DFT (r2SCAN) run on hexagonal C2WZr (space group P63/mmc) finished: density = 10.88 g/cm³, cohesive energy = 7.79 eV/atom, states at Fermi level = 0.028 per eV per atom